{"formula": "Ba2BiTaO6", "sg": "C2/m, monoclinic", "case": "+2% equibiaxial strain in (100)", "xc": "DFT-LDA", "strain-induced change in total energy [meV atom⁻¹]": 11.21, "avg. in-plane stress (+ = tension) [GPa]": 5.666}
{"formula": "ScZrNiPt", "sg": "F-43m, cubic", "xc": "r²SCAN", "unscreened free-carrier plasma energy ħω_p [eV]": 5.08, "energy of the lowest plasmon mode [eV]": 12.79, "localized surface plasmon resonance quality factor −ε_1/ε_2 at 633 nm": 0.22, "opaque-surface solar absorptance α_sol [%]": 41, "daylight transmission at 10 nm thickness [%]": 42, "mean imaginary part of the interband dielectric function from 800 to 2500 nm": 25}
{"formula": "L12 ScRh3(111) on top of hexagonal Nb4AlC3(0001)", "xc": "r²SCAN+rVV10", "ideal work of separation [J m⁻²]": 4.78, "shortest interfacial contact distance [Å]": 2.52, "contact potential difference [eV]": -0.24}
{"formula": "Cs2V2O6·H2O", "sg": "Pbcm, orthorhombic", "xc": "r²SCAN", "energy above the ground-state hull [meV atom⁻¹]": 1, "cohesive energy per atom [eV/atom]": 4.92, "ρ [g/cm3]": 3.41}
{"formula": "U2O2Cl4F", "sg": "Cmmm, orthorhombic", "xc": "r²SCAN+U", "Cl 3p orbital occupancy per atom": 5.3, "occupied Cl 3p band centre relative to the VBM [eV]": -2.98, "F 2p orbital occupancy per atom": 5.4, "occupied F 2p band centre relative to the VBM [eV]": -5.49}
{"formula": "K2ZrI6", "sg": "R-3, rhombohedral", "case": "(0001)-oriented surface", "xc": "HSE06, as a correction to r²SCAN+rVV10", "surface HSE06 ionisation potential (IP) [eV]": 6.35, "surface hybrid-functional (HSE06) electron affinity at the most stable facet [eV]": 3.73}
{"formula": "fluorite-type PtSn2", "xc": "r²SCAN", "wavenumber shift per unit pressure of the highest-lying mode [cm-1/GPa]": 3.3, "Grüneisen parameter γ_i of the highest-wavenumber mode": 2.30, "smallest Gruneisen parameter of phonon modes at 50 cm-1 and above": 2.3, "bulk modulus [GPa]": 105}
{"formula": "SrAu8Bi3", "sg": "R3m, rhombohedral", "xc": "r²SCAN", "cell volume per atom [Å³/atom]": 21.9}
{"formula": "C19H13NO", "sg": "P-1, triclinic", "xc": "HSE", "computed energy band gap [eV]": 3.07}
{"formula": "Mn3As2", "sg": "C2/m", "xc": "r²SCAN+rVV10", "formation energy per atom [eV/atom]": -0.41}
{"formula": "BaIrO3", "sg": "P63/mmc, hexagonal", "xc": "r²SCAN", "ε_2^inter(0.5 eV)": 0.46, "ε_2^inter(0.75 eV)": 0.04, "ε_2^inter(1 eV)": 0.09, "ε_2^inter(1.25 eV)": 0.25, "ε_2^inter(1.5 eV)": 0.18, "ε_2^inter(2 eV)": 0.06}
{"formula": "CoNi", "sg": "P-3m1", "experiment": "CoNi (Fm-3m): saturation moment per atom 1.2 μB (extrapolated to 0 K and infinite field, magnetic induction)", "xc": "r²SCAN", "total magnetic moment per atom [Bohr magnetons per atom]": 1.26}
{"formula": "MnS2", "sg": "P63mc", "case": "-3.6% biaxial strain in the (0001) plane", "xc": "HSE", "total magnetic moment per atom [Bohr magnetons per atom]": 1.00}
{"formula": "KTa2Te4", "sg": "C2/m, monoclinic", "xc": "r²SCAN+rVV10", "mean imaginary part of the interband dielectric function from 800 to 2500 nm": 10}
{"formula": "CuZrNS", "sg": "R-3m, rhombohedral", "case": "300 K", "xc": "r²SCAN", "median free path of the heat carriers [nm]": 10, "thermal-conductivity-weighted median phonon group velocity [km/s]": 2.8, "κ-weighted median phonon relaxation time [ps]": 4.0}
{"formula": "CuTi3S6", "sg": "R-3, rhombohedral", "xc": "r²SCAN", "ε_2^inter(3 eV)": 6.7, "ε_2^inter(5 eV)": 8.1}